DFT results

| formula | space group | functional | r2SCAN+vdW rms vibrational amplitude of Te per Cartesian direction at 298 K [Å] |
|---|---|---|---|
| Os4Te3Se5 | No. 6 | r2SCAN+rVV10, harmonic | 0.056 |